When the (100) surface of orthoferrite TbFeO₃ (terminated by 2 O, with Tb beneath) is calculated with r2SCAN+U (remark: 4f levels left out), the filled surface states above valence top is 0.24 eV and the tensile surface stress averaged over directions is 0.9 N/m.

We ran r2SCAN+U on the (001) surface of monoclinic Y₃VO₅(OH)₃ (P2₁/m, No. 11) (terminated by 2 O, with 3 H beneath) and found that its filled surface states above valence top is 0.15 eV, its empty surface states below conduction bottom is 0.11 eV and its tensile surface stress averaged over directions is 2.2 N/m.